- ZrNa3F7 (Cm, No. 8): r²SCAN shifted to the HSE06 gap static refractive index n(0) 1.41, electronic part of the relative permittivity (εel) 1.99, real refractive index (589 nm) 1.42, Δn (long-wavelength limit) 0.008, double refraction for 589 nm light 0.008, νd 84
- K7O2ICl2 (I4/mmm, No. 139): r²SCAN+rVV10 shifted to the HSE06 gap static refractive index n(0) 1.63, electronic part of the relative permittivity (εel) 2.64, real refractive index (589 nm) 1.70, Δn (long-wavelength limit) 0.016, double refraction for 589 nm light 0.002, photon energy hν at the 1 per micron onset of direct absorption 2.34 eV